r2SCAN+rVV10 predicts that Tl₅YTe₄ in C2/m has a mean Bader charge (Tl) of 0.39 e, a mean Bader charge (Y) of 1.86 e and a mean Bader charge (Te) of -0.96 e.